Simulation summary

Crystal  Symmetry  Functional  Density of states at the Fermi energy [per eV per atom]
V$_6$O$_7$F$_5$  #6  r²SCAN+U  0.27
CaSn2As2  R-3m  r²SCAN+rVV10  0.060
MoRh4Pt4  P1  DFT-r2SCAN  1.05
Y$_3$Pt$_4$Ga$_4$ intermetallic  #71  DFT-r2SCAN  0.53
TiNiAs  P-62m  DFT-r2SCAN  0.17
Sc$_6$RuPd intermetallic  #139  DFT-r2SCAN  0.67
Sc2Fe9Ga8  R-3m  DFT-r2SCAN  0.40
Ca2CoCuN  P4/mmm  DFT-r2SCAN  0.41
FrZnSbTe$_3$  #63  r²SCAN+rVV10  0.021
potassium cerium silver telluride KCeAgTe$_4$  #59  r²SCAN+rVV10  0.32
Sc$_3$VRu$_4$ intermetallic  #123  DFT-r2SCAN  0.40
LaTaIr$_2$Al intermetallic  #119  DFT-r2SCAN  1.20
V$_4$CAs$_2$  #55  DFT-r2SCAN  0.54
Ho$_2$Zn$_{17}$ intermetallic  #166  DFT-r2SCAN  0.21
Ba$_2$Pt$_6$SiP  #166  DFT-r2SCAN  0.37
lanthanum titanium nitride LaTiN$_2$  #59  DFT-r2SCAN  0.39
CsRuOsO6  Imma  DFT-r2SCAN  0.22
niobium vanadium germanide Nb$_2$VGe$_6$  #21  DFT-r2SCAN  0.37
MgPt$_2$ intermetallic  #12  DFT-r2SCAN  0.52
AgZn$_3$ intermetallic  #194  DFT-r2SCAN  0.21
bismuth telluride Bi$_8$Te$_3$  #166  r²SCAN+rVV10  0.055
Pt$_3$Au$_5$ intermetallic  #65  DFT-r2SCAN  0.47
Sc6Cu2In  Immm  DFT-r2SCAN  0.65
erbium nickel silicide Er$_3$Ni$_6$Si$_2$  #229  DFT-r2SCAN  0.25
ZrVZn4  F-43m  DFT-r2SCAN  0.36
Pd4SiAs  Pnma  DFT-r2SCAN  0.36
VPt$_4$Zn$_3$ intermetallic  #123  DFT-r2SCAN  0.35
La3Zn2Al9  Immm  DFT-r2SCAN  0.28
Ag$_8$Ga$_3$ intermetallic  #12  DFT-r2SCAN  0.26
NbRu$_6$Al$_5$ intermetallic  #71  DFT-r2SCAN  0.65
Ba2InPbP  P21/m  r²SCAN+rVV10  0.027
Zr$_{10}$Ga$_3$Bi$_3$ intermetallic  #189  DFT-r2SCAN  0.52